SevenNet-l3i5 (machine-learned potential) predicts that HgTe (F-43m) has a conventional cell volume (Z = 4) of 295.5 Å³ and a volume per atom of 36.93 Å³.
MACE-MPA-0 (machine-learned potential) gives Sc6Cd5Si (Cmmm) a conventional cell volume of 515.4 Å³ and a number of formula units Z of 2.
DFT-PBEsol gives Ag3Pt4Zn (I4/mmm) a conventional cell volume of 245.0 Å³ and a number of atoms in the cell of 16.
DFT (r2SCAN) gives RbNbO3 (Pbcm) a conventional cell volume of 368.2 Å³ and a number of formula units Z of 4.